Computed values

| compound | space group | expt. | theory | result |
|---|---|---|---|---|
| rhombohedral Gd2Ba7O10 | R-3m | - | hybrid DFT (HSE06) | site magnetic moment (max.) 6.87 μ_B; magnetization 0.00 T |
| hexagonal BeLiKF4 | P6_3 | - | DFT (r2SCAN) | net magnetic moment μ 0.00 μB/atom |
| tetragonal RuMoNb2 | P4/mmm | - | DFT (PBEsol) | intrinsic resistivity at 300 K 13.0 μΩ cm |
| γ-copper monobromide | - | band gap = 2.94 eV (298 K) | DFT (r2SCAN) | calculated lowest direct bandgap 0.90 eV |